Calculated properties

With DFT (PBE), we obtain for ordered Mg0.625Zn0.375 [Amm2] a cell volume V (16 atoms) of 306.0 Å³ and a volume per atom of 19.13 Å³. With rev-vdW-DF2, we obtain for Sr2ZnAl [R3m] a cell volume V (hexagonal axes) of 417.6 Å³, a number of atoms in the cell of 12 and a volume per atom of 34.80 Å³. With r2SCAN meta-GGA, we obtain for NbNiSi [P-62m] a cell volume V (Z = 3) of 121.1 Å³. Calculations on Li2HgGeSe4 [Pc] with r2SCAN meta-GGA yield a cell volume V of 401.6 Å³ and a number of atoms in the cell of 16. With DFT (PBE), we obtain for PtCoO2 [R-3m] a cell volume V (hexagonal axes, Z = 3) of 126.3 Å³. With r2SCAN meta-GGA, we obtain for Rb2YbF4 [Cmce] a cell volume V of 579.6 Å³, a number of atoms in the cell of 28 and a volume per atom of 20.70 Å³. With r2SCAN meta-GGA, we obtain for KZnAs [P6_3/mmc] a cell volume V (Z = 2) of 157.5 Å³. Calculations on Nb3Co3SnGeSi2 [Pm] with PET-OMat-S (machine-learned potential) yield a cell volume V of 157.6 Å³ and a number of formula units Z of 1. With SevenNet-l3i5 (machine-learned potential), we obtain for Zn7Cu [Fmmm] a cell volume V of 462.4 Å³ and a number of formula units Z of 4. Calculations on BaPbZr2O6 [P4/mmm] with DFT-LDA yield a cell volume V (Z = 1) of 141.7 Å³. Calculations on K2ZrV2O8 [P-3] with r2SCAN+U yield a cell volume V of 232.3 Å³, a number of atoms in the cell of 13 and a volume per atom of 17.87 Å³. Calculations on Cd2SeTe [P-4m2] with DFT-LDA yield a cell volume V of 118.9 Å³ and a number of formula units Z of 1. With DFT (PBE), we obtain for rock-salt TiN [Fm-3m] a cell volume V of 76.91 Å³ and a number of atoms in the cell of 8. Calculations on Ta2Co [I4/mcm] with r2SCAN meta-GGA yield a cell volume V (12 atoms) of 183.6 Å³. Calculations on Np2O(PO4)2 [Cmce] with r2SCAN meta-GGA yield a cell volume V of 806.5 Å³, a number of formula units Z of 4 and a volume per atom of 15.51 Å³. Calculations on CaCu5-type LaCu5 [P6/mmm] with r2SCAN meta-GGA yield a cell volume V (6 atoms) of 93.27 Å³. Calculations on YTc2 [C2/c] with r2SCAN meta-GGA yield a cell volume V (Z = 8) of 443.0 Å³. Calculations on CaAgAs [I4_1md] with MS-PBEl yield a cell volume V (Z = 4) of 285.2 Å³. With DFT (PBEsol), we obtain for PaIO6 [R-3] a cell volume V (hexagonal axes) of 374.6 Å³, a number of formula units Z of 3 and a volume per atom of 15.61 Å³. Calculations on Sc5Ag4Cd [P4/mmm] with OFR2 yield a cell volume V of 198.7 Å³ and a number of atoms in the cell of 10. Calculations on InCuSn2 [Pmma] with RPBE yield a cell volume V of 206.2 Å³ and a number of atoms in the cell of 8. Calculations on ordered PbZr0.5Ti0.5O3 [Pmm2] with DFT (PBE) yield a cell volume V of 143.4 Å³ and a number of atoms in the cell of 10. With DFT (PBE), we obtain for ZrNb3O6 [R-3] a cell volume V (hexagonal axes) of 856.2 Å³ and a number of atoms in the cell of 60. With r2SCAN+rVV10, we obtain for Al2SiTe [P-4m2] a cell volume V (Z = 1) of 104.8 Å³. With DFT (PBEsol), we obtain for AlGa3P4 [P-43m] a cell volume V of 164.8 Å³ and a number of formula units Z of 1. Calculations on NaP [P2_12_12_1] with r2SCAN meta-GGA yield a cell volume V of 337.8 Å³ and a number of atoms in the cell of 16. With HSE06 hybrid DFT, we obtain for HfTiO4 [P2/c] a cell volume V of 132.4 Å³ and a number of atoms in the cell of 12. Calculations on Ag2Te5 [R-3m] with vdW-DF-cx yield a cell volume V (hexagonal axes, Z = 3) of 560.3 Å³. Calculations on ZrCoGe2 [P4/nmm] with MACE-MPA-0 (machine-learned potential) yield a cell volume V (8 atoms) of 129.7 Å³. With r2SCAN meta-GGA, we obtain for ReB3 [R-3m] a cell volume V (hexagonal axes) of 217.3 Å³ and a number of formula units Z of 6. Calculations on CuSn4 [Ccce] with PET-OMat-S (machine-learned potential) yield a cell volume V of 500.5 Å³ and a number of formula units Z of 4. With MACE-MPA-0 (machine-learned potential), we obtain for ordered Zr0.75Ti0.25O2 [Cmmm] a cell volume V of 303.6 Å³ and a number of atoms in the cell of 24.